Computed values

LaAg2In2 [I4/mmm]; r2SCAN meta-GGA; minimum silver–indium bond distance d<sub>min</sub> 2.74 angstrom; minimum lanthanum–indium bond distance d<sub>min</sub> 3.60 angstrom
Sc<sub>3</sub>Co<sub>8</sub>Sn intermetallic [P3m1, No. 156]; r2SCAN meta-GGA; minimum Co–Co interatomic distance 2.40 angstrom; minimum scandium–cobalt bond distance d<sub>min</sub> 2.81 angstrom; minimum cobalt–tin bond distance d<sub>min</sub> 2.85 angstrom
KSbCl<sub>6</sub> [C2/c, No. 15]; r2SCAN+rVV10; minimum antimony–chlorine bond distance d<sub>min</sub> 2.38 angstrom; minimum potassium–chlorine bond distance d<sub>min</sub> 3.23 angstrom
La<sub>3</sub>Sn intermetallic [Pm-3m, No. 221]; r2SCAN meta-GGA; minimum La–La interatomic distance 3.57 angstrom; minimum lanthanum–tin bond distance d<sub>min</sub> 3.57 angstrom
C<sub>14</sub>H<sub>14</sub>O<sub>3</sub> [P-1, No. 2]; r2SCAN+rVV10; minimum hydrogen–oxygen bond distance d<sub>min</sub> 0.98 angstrom; minimum carbon–hydrogen bond distance d<sub>min</sub> 1.08 angstrom; minimum carbon–oxygen bond distance d<sub>min</sub> 1.26 angstrom; minimum C–C interatomic distance 1.37 angstrom
Li5Pd6Sn [Cmmm]; r2SCAN meta-GGA; minimum lithium–palladium bond distance d<sub>min</sub> 2.55 angstrom; minimum palladium–tin bond distance d<sub>min</sub> 2.66 angstrom
barium strontium gold antimonide (BaSrAuSb) [F-43m, No. 216]; r2SCAN+rVV10; minimum barium–gold bond distance d<sub>min</sub> 3.48 angstrom; minimum barium–antimony bond distance d<sub>min</sub> 3.48 angstrom; minimum strontium–gold bond distance d<sub>min</sub> 3.48 angstrom
Pb<sub>2</sub>NiTeO<sub>6</sub> [Fm-3m, No. 225]; r2SCAN+U; minimum tellurium–oxygen bond distance d<sub>min</sub> 1.92 angstrom; minimum nickel–oxygen bond distance d<sub>min</sub> 2.06 angstrom; minimum lead–oxygen bond distance d<sub>min</sub> 2.82 angstrom
Ca2SmTaO6 [Pc]; r2SCAN meta-GGA; minimum tantalum–oxygen bond distance d<sub>min</sub> 1.98 angstrom; minimum calcium–oxygen bond distance d<sub>min</sub> 2.25 angstrom; minimum samarium–oxygen bond distance d<sub>min</sub> 2.29 angstrom
Sn<sub>4</sub>PSe<sub>3</sub> [P2/c, No. 13]; r2SCAN+rVV10; minimum tin–phosphorus bond distance d<sub>min</sub> 2.80 angstrom; minimum tin–selenium bond distance d<sub>min</sub> 2.89 angstrom
rubidium potassium thallium fluoride (Rb<sub>2</sub>K<sub>3</sub>TlF<sub>6</sub>) [C2/m, No. 12]; r2SCAN meta-GGA; minimum potassium–fluorine bond distance d<sub>min</sub> 2.67 angstrom; minimum thallium–fluorine bond distance d<sub>min</sub> 2.77 angstrom; minimum rubidium–fluorine bond distance d<sub>min</sub> 2.78 angstrom
ErCoIn<sub>5</sub> intermetallic [P4/mmm, No. 123]; r2SCAN meta-GGA; minimum cobalt–indium bond distance d<sub>min</sub> 2.68 angstrom; minimum erbium–indium bond distance d<sub>min</sub> 3.20 angstrom
C16H19NO3S [P1]; r2SCAN+rVV10; minimum carbon–hydrogen bond distance d<sub>min</sub> 1.08 angstrom; minimum carbon–oxygen bond distance d<sub>min</sub> 1.23 angstrom; minimum carbon–nitrogen bond distance d<sub>min</sub> 1.35 angstrom; minimum C–C interatomic distance 1.38 angstrom; minimum carbon–sulfur bond distance d<sub>min</sub> 1.75 angstrom
Mg(O2)F2 [C2/m]; r2SCAN+rVV10; minimum O–O interatomic distance 1.20 angstrom; minimum magnesium–fluorine bond distance d<sub>min</sub> 1.99 angstrom
copper fluoride (CuF<sub>2</sub>) [Cmmm, No. 65]; r2SCAN meta-GGA; minimum copper–fluorine bond distance d<sub>min</sub> 1.85 angstrom
RhPoCl [C2/m, No. 12]; r2SCAN+rVV10; minimum rhodium–chlorine bond distance d<sub>min</sub> 2.52 angstrom; minimum rhodium–polonium bond distance d<sub>min</sub> 2.64 angstrom
europium molybdenum fluoride (EuMoF<sub>6</sub>) [R-3, No. 148]; r2SCAN+U; minimum molybdenum–fluorine bond distance d<sub>min</sub> 2.04 angstrom; minimum europium–fluorine bond distance d<sub>min</sub> 2.27 angstrom
EuB<sub>2</sub>O<sub>4</sub>Cl [P-1, No. 2]; r2SCAN meta-GGA; minimum boron–oxygen bond distance d<sub>min</sub> 1.32 angstrom; minimum europium–oxygen bond distance d<sub>min</sub> 2.31 angstrom; minimum europium–chlorine bond distance d<sub>min</sub> 2.84 angstrom
PbPdH<sub>2</sub>F<sub>8</sub> [C2/m, No. 12]; r2SCAN+rVV10; minimum hydrogen–fluorine bond distance d<sub>min</sub> 1.00 angstrom; minimum palladium–fluorine bond distance d<sub>min</sub> 1.91 angstrom; minimum lead–fluorine bond distance d<sub>min</sub> 2.47 angstrom
Ta2PtSe2S4 [C2/m]; r2SCAN+rVV10; minimum platinum–sulfur bond distance d<sub>min</sub> 2.33 angstrom; minimum tantalum–sulfur bond distance d<sub>min</sub> 2.48 angstrom; minimum tantalum–selenium bond distance d<sub>min</sub> 2.62 angstrom
NbRh [Amm2]; r2SCAN meta-GGA; minimum niobium–rhodium bond distance d<sub>min</sub> 2.69 angstrom
MgAg3Al [P21/c]; r2SCAN meta-GGA; minimum silver–aluminum bond distance d<sub>min</sub> 2.74 angstrom; minimum magnesium–silver bond distance d<sub>min</sub> 2.80 angstrom
CsNaFeO3 [Cmcm]; r2SCAN+U; minimum iron–oxygen bond distance d<sub>min</sub> 1.81 angstrom; minimum sodium–oxygen bond distance d<sub>min</sub> 2.38 angstrom; minimum cesium–oxygen bond distance d<sub>min</sub> 2.86 angstrom
Er1 Rb3 Sm2 Te6 [C2/m, monoclinic]; r2SCAN+rVV10; minimum erbium–tellurium bond distance d<sub>min</sub> 3.08 angstrom; minimum samarium–tellurium bond distance d<sub>min</sub> 3.14 angstrom; minimum rubidium–tellurium bond distance d<sub>min</sub> 3.60 angstrom
Sc<sub>2</sub>Co<sub>2</sub>In intermetallic [Cmmm, No. 65]; r2SCAN meta-GGA; minimum Co–Co interatomic distance 2.32 angstrom; minimum scandium–cobalt bond distance d<sub>min</sub> 2.65 angstrom; minimum cobalt–indium bond distance d<sub>min</sub> 2.80 angstrom
La<sub>2</sub>ZrAg intermetallic [P4/mmm, No. 123]; r2SCAN meta-GGA; minimum lanthanum–silver bond distance d<sub>min</sub> 3.30 angstrom; minimum lanthanum–zirconium bond distance d<sub>min</sub> 3.46 angstrom
MgP<sub>2</sub>O<sub>6</sub> [C2/c, No. 15]; r2SCAN meta-GGA; minimum phosphorus–oxygen bond distance d<sub>min</sub> 1.48 angstrom; minimum magnesium–oxygen bond distance d<sub>min</sub> 2.01 angstrom
Cs<sub>2</sub>Sn(PO<sub>4</sub>)<sub>2</sub> [P-3, No. 147]; r2SCAN meta-GGA; minimum phosphorus–oxygen bond distance d<sub>min</sub> 1.52 angstrom; minimum tin–oxygen bond distance d<sub>min</sub> 2.04 angstrom; minimum cesium–oxygen bond distance d<sub>min</sub> 2.99 angstrom
C9H12N2O7S [P-1]; r2SCAN+rVV10; minimum hydrogen–oxygen bond distance d<sub>min</sub> 0.99 angstrom; minimum hydrogen–nitrogen bond distance d<sub>min</sub> 1.01 angstrom; minimum carbon–hydrogen bond distance d<sub>min</sub> 1.08 angstrom; minimum carbon–oxygen bond distance d<sub>min</sub> 1.23 angstrom; minimum C–C interatomic distance 1.38 angstrom; minimum oxygen–sulfur bond distance d<sub>min</sub> 1.46 angstrom
GdNi4P2 [P42/mnm]; r2SCAN meta-GGA; minimum nickel–phosphorus bond distance d<sub>min</sub> 2.30 angstrom; minimum gadolinium–phosphorus bond distance d<sub>min</sub> 2.80 angstrom
Sc4CO [Imma]; r2SCAN meta-GGA; minimum scandium–carbon bond distance d<sub>min</sub> 2.24 angstrom; minimum scandium–oxygen bond distance d<sub>min</sub> 2.25 angstrom
barium calcium palladium antimonide (Ba<sub>2</sub>CaPd<sub>3</sub>Sb<sub>4</sub>) [P-4m2, No. 115]; r2SCAN+rVV10; minimum palladium–antimony bond distance d<sub>min</sub> 2.71 angstrom; minimum calcium–antimony bond distance d<sub>min</sub> 2.98 angstrom; minimum barium–antimony bond distance d<sub>min</sub> 3.60 angstrom